At the r²SCAN level, ZrTi2Nb in Pmma shows an energy above the ground-state hull of 52 meV per atom, a crystal binding energy relative to isolated atoms of 5.32 eV atom⁻¹, a total DOS at the Fermi energy of 0.91 per eV per atom, a Sommerfeld constant without mass enhancement of 8.60 mJ/(mol K²) and a density of 6.11 g/cm^3.
According to r²SCAN, Y3PtAl3Ge2 in P-62m has an energy above the ground-state hull of 0.0 meV per atom, a crystal binding energy relative to isolated atoms of 5.05 eV atom⁻¹, a total DOS at the Fermi energy of 0.44 per eV per atom, a Sommerfeld constant without mass enhancement of 9.45 mJ/(mol K²), a density of 6.42 g/cm^3 and an E_form (SOC) of -0.981 eV atom⁻¹.